Simulation summary

Formula; Space group; Theory; Result
Nb₅Si₃B; P6₃/mcm, hexagonal; r²SCAN; "T_c assuming an effective Coulomb repulsion μ* of 0.10 2.5 K; T_c assuming an effective Coulomb repulsion μ* of 0.16 0.62 K"
MnBrCl; C2/m, monoclinic; r²SCAN + SOC; "MAE/V 0.13 MJ/m³; magnetic anisotropy ΔE 0.062 meV per magnetic atom"
eulytite-type Bi₄Ge₃O₁₂(110)/cubic LaAlO₃(110) interface; -; r²SCAN+rVV10; "work of separation 1.44 J/m^2; smallest cross-interface atomic separation 1.85 Å; potential step due to the interface dipole -0.70 eV"
C₁₀H₁₀Cl₅FeN₂; Ama2, orthorhombic; HSE; theoretical E_g^dir 2.95 eV